Calculated properties

Calculations on V₆Al₂Sn (space group #12) with r2SCAN with spin–orbit coupling yield a magnetic anisotropy energy of 0.020 meV per magnetic atom.
With r2SCAN with spin–orbit coupling, we obtain for Ti₃P₂S₈ (space group #164) a magnetic anisotropy energy of -0.010 meV per magnetic atom and a spin magnetisation of 0.08 T.
Calculations on K₂NaCrO₄ (space group #82) with r2SCAN with spin–orbit coupling yield a magnetic anisotropy energy of 0.041 meV per magnetic atom.